According to r2SCAN with HSE06 band edges, Li on Zn's site in BaLa2ZnO5 (space group I4/mcm) has a (0/+) level relative to the valence band maximum of 0.55 eV, a (0/+) level's depth below the conduction band minimum of 4.11 eV, a (−/0) level relative to the valence band maximum of 0.66 eV and a (−/0) level's depth below the conduction band minimum of 3.99 eV.
According to PBE0, the W-Si pair (W_Hf–Si_Hf) in m-HfO2 has a (2+/3+) level relative to the valence band maximum of 0.59 eV, a (+/2+) level relative to the valence band maximum of 3.54 eV, a (0/+) level relative to the valence band maximum of 4.23 eV, a (−/0) level relative to the valence band maximum of 5.11 eV and a (2−/−) level relative to the valence band maximum of 5.30 eV.
According to r²SCAN, interstitial N in amorphous Sc2O3 (mean over sites) (remark: the same calculation in HSE06 failed its lab check; a learned potential made the glass) has a (3−/−) level relative to the valence band maximum of 2.18 eV and a (3−/+) level relative to the valence band maximum of 1.97 eV.
According to r2SCAN with HSE06 band edges, S on the B site in GaCu2BS4 (space group I-4) has a (3−/2−) level relative to the valence band maximum of 2.13 eV and a (3−/2−) level's depth below the conduction band minimum of 0.95 eV.
At the HSE level, the Mg-Ga pair (Mg_Al–Ga_Al) in theta-Al2O3 shows a (0/+) level relative to the valence band maximum of 0.18 eV, a (0/+) level's depth below the conduction band minimum of 6.39 eV, a (−/0) level relative to the valence band maximum of 0.57 eV and a (−/0) level's depth below the conduction band minimum of 6.00 eV.
According to HSE, substitutional F on the O site in H-type La2Si2O7 (Wyckoff 2i, at 0.06 0.98 0.15 in direct coordinates) (remark: further charges may be stable) has a (−/+) level relative to the valence band maximum of 5.09 eV and a (−/+) level's depth below the conduction band minimum of 1.79 eV.
At the DD-RSH-CAM level, Cd vacancy in CdInSbTe (space group R3m) (remark: further charges may be stable) shows a (2−/−) level relative to the valence band maximum of 0.49 eV and a (2−/−) level's depth below the conduction band minimum of 0.49 eV.
According to r2SCAN+rVV10 with HSE06 band edges, As on Te's site in Cs2Te2 (space group Pbam) has a (0/+) level relative to the valence band maximum of 0.10 eV, a (0/+) level's depth below the conduction band minimum of 1.73 eV, a (−/0) level relative to the valence band maximum of 0.93 eV and a (−/0) level's depth below the conduction band minimum of 0.90 eV.
At the HSE level, a vacancy on the O sublattice in alpha-PtO2 (space group P63mc) (2a site at (0, 0, 0.11)) shows a (−/0) level relative to the valence band maximum of 2.18 eV, a (−/0) level's depth below the conduction band minimum of 0.86 eV, a (2−/−) level relative to the valence band maximum of 2.89 eV and a (2−/−) level's depth below the conduction band minimum of 0.15 eV.
At the PBE0 level, the Mo-C pair (Mo_In–C_O) in c-In2O3 (remark: the host may rearrange around C_O–Mo_In(+8); C_O–Mo_In(+8) may not be converged; C_O–Mo_In(+6) has rearranged away from the named sites; C_O–Mo_In(+6) may not be converged; the host may rearrange around C_O–Mo_In(+6); a level of C_O–Mo_In may be missing) shows a (6+/8+) level relative to the valence band maximum of 0.87 eV.
According to r2SCAN+rVV10 with HSE06 band edges, a vacancy on the Cu sublattice in AlInCu2Te4 (space group I-42m) has a (−/0) level relative to the valence band maximum of 0.05 eV and a (−/0) level's depth below the conduction band minimum of 1.15 eV.
At the HSE level, substitutional Si on the Ga site in AlGaCu2Se4 (space group I-42m) shows a (0/+) level relative to the valence band maximum of 1.35 eV and a (0/+) level's depth below the conduction band minimum of 0.02 eV.
At the HSE level, substitutional Sr on the Ag site in chalcopyrite GaAgS2 shows a (0/+) level relative to the valence band maximum of 2.25 eV and a (0/+) level's depth below the conduction band minimum of 0.03 eV.
According to HSE, substitutional N on the O site in monoclinic CaGe2O5 (on the 8f position with (x, y, z) = (0.19, 0.44, 0.93)) has a (2+/3+) level relative to the valence band maximum of 0.44 eV, a (2+/3+) level's depth below the conduction band minimum of 4.19 eV, a (−/0) level relative to the valence band maximum of 2.10 eV and a (−/0) level's depth below the conduction band minimum of 2.53 eV.
At the HSE level, interstitial H in Mg2CdZnS4 (space group I-42m) shows a (−/+) level relative to the valence band maximum of 2.40 eV and a (−/+) level's depth below the conduction band minimum of 1.06 eV.
At the DD-RSH-CAM level, substitutional Pd in C (space group Fd-3m) shows a (2−/−) level relative to the valence band maximum of 5.07 eV and a (2−/−) level's depth below the conduction band minimum of 0.50 eV.
According to DD-RSH-CAM, Li on Mg's site in MgHgCd2S4 (space group I-42m) has a (−/+) level relative to the valence band maximum of 1.13 eV and a (−/+) level's depth below the conduction band minimum of 1.66 eV.
According to PBE0, the Si-N pair (Si_Y–N_O) in bixbyite Y2O3 has a (3+/4+) level relative to the valence band maximum of 2.03 eV, a (2+/3+) level relative to the valence band maximum of 2.34 eV, a (+/2+) level relative to the valence band maximum of 2.41 eV, a (0/+) level relative to the valence band maximum of 2.72 eV and a (2−/0) level relative to the valence band maximum of 5.26 eV.
At the HSE level, a vacancy on the H sublattice in C14H13N5O5 (space group P-1) (Wyckoff 2i, at 0.32 0.48 0.48 in direct coordinates) shows a (0/+) level relative to the valence band maximum of 0.98 eV, a (0/+) level's depth below the conduction band minimum of 1.59 eV, a (−/0) level relative to the valence band maximum of 2.24 eV and a (−/0) level's depth below the conduction band minimum of 0.33 eV.
According to r2SCAN with HSE06 band edges, substitutional Sn on the In site in InMg2SbN4 (space group Pmn21) has a (0/+) level relative to the valence band maximum of 2.21 eV and a (0/+) level's depth below the conduction band minimum of 0.03 eV.
According to r2SCAN+rVV10 with HSE06 band edges, substitutional Mg on the Y site in YSbS3 (space group P21/m) has a (−/0) level relative to the valence band maximum of 0.02 eV and a (−/0) level's depth below the conduction band minimum of 1.37 eV.
According to HSE, the vacancy-In pair (V_Ga–In_Ga) in beta-Ga2O3 (space group C2/m) (remark: In_Ga–v_Ga can rearrange into a lower defect) has a (−/0) level relative to the valence band maximum of 1.18 eV, a (−/0) level's depth below the conduction band minimum of 3.00 eV, a (2−/−) level relative to the valence band maximum of 2.10 eV and a (2−/−) level's depth below the conduction band minimum of 2.08 eV.
According to r2SCAN with HSE06 band edges, substitutional Cl on the O site in ordered Sn0.25Ge0.75O2 (space group Immm) (Wyckoff position 4j (0.5, 0, 0.31)) (remark: further charges may be stable) has a (0/+) level relative to the valence band maximum of 3.26 eV and a (0/+) level's depth below the conduction band minimum of 0.02 eV.
According to HSE, substitutional Ti on the Nb site in monoclinic NbLaO4 has a (+/2+) level relative to the valence band maximum of 0.85 eV, a (+/2+) level's depth below the conduction band minimum of 4.51 eV, a (−/+) level relative to the valence band maximum of 1.25 eV and a (−/+) level's depth below the conduction band minimum of 4.12 eV.
According to r2SCAN with HSE06 band edges, a La self-interstitial in GaLa3O6 (space group Cmc21) has a (+/3+) level relative to the valence band maximum of 2.96 eV and a (+/3+) level's depth below the conduction band minimum of 2.52 eV.
At the r2SCAN with HSE06 band edges level, a H interstitial in In2C3N6 (space group R-3c) shows a (−/+) level relative to the valence band maximum of 2.43 eV and a (−/+) level's depth below the conduction band minimum of 0.94 eV.
According to DD-RSH-CAM, a Sn self-interstitial in 2H-SnS2 (space group P-3m1) (remark: further charges may be stable) has a (3+/4+) level relative to the valence band maximum of 0.94 eV, a (3+/4+) level's depth below the conduction band minimum of 1.86 eV, a (2+/3+) level relative to the valence band maximum of 0.95 eV, a (2+/3+) level's depth below the conduction band minimum of 1.85 eV, a (0/2+) level relative to the valence band maximum of 2.13 eV and a (0/2+) level's depth below the conduction band minimum of 0.67 eV.
At the HSE level, interstitial O in MgSO4 (space group Cmcm) shows a (0/+) level relative to the valence band maximum of 1.21 eV, a (0/+) level's depth below the conduction band minimum of 6.57 eV, a (2−/0) level relative to the valence band maximum of 4.34 eV and a (2−/0) level's depth below the conduction band minimum of 3.45 eV.
According to r2SCAN with HSE06 band edges, substitutional Sn on the Sb site in monoclinic NaSbS2 (remark: further charges may be stable) has a (−/0) level relative to the valence band maximum of 0.48 eV and a (−/0) level's depth below the conduction band minimum of 1.09 eV.
At the r2SCAN with HSE06 band edges level, substitutional N on the S site in HgAg2GeS4 (space group Pc) (2a site at (0.61, 0.12, 0.99)) (remark: further charges may be stable) shows a (−/2+) level relative to the valence band maximum of 0.24 eV and a (−/2+) level's depth below the conduction band minimum of 1.29 eV.
According to HSE, substitutional Al on the Hf site in HfCa6O8 (space group Fm-3m) has a (0/+) level relative to the valence band maximum of 1.02 eV, a (0/+) level's depth below the conduction band minimum of 4.83 eV, a (−/0) level relative to the valence band maximum of 1.04 eV and a (−/0) level's depth below the conduction band minimum of 4.81 eV.
According to r2SCAN with HSE06 band edges, substitutional F on the O site in InLaSrO4 (space group Pca21) (4a site at (0.17, 0.78, 0.08)) (remark: further charges may be stable) has a (−/+) level relative to the valence band maximum of 3.69 eV and a (−/+) level's depth below the conduction band minimum of 0.62 eV.